First-principles data

r2SCAN run on hexagonal Al1 C2 Mo4 Zn1 (space group No. 187) finished: ρ × λ (worst axis) = 37.4 ×10⁻¹⁶ Ω m²
r2SCAN run on orthorhombic Ag5 Al5 Ba2 (space group No. 47) finished: ρ × λ (worst axis) = 24.9 ×10⁻¹⁶ Ω m²
r2SCAN run on tetragonal Ca2 Ge4 Ni3 Zn1 (space group No. 115) finished: ρ × λ (worst axis) = 19.5 ×10⁻¹⁶ Ω m²
r2SCAN run on tetragonal Ti3 V2 Zn1 (space group No. 123) finished: ρ × λ (worst axis) = 47.4 ×10⁻¹⁶ Ω m²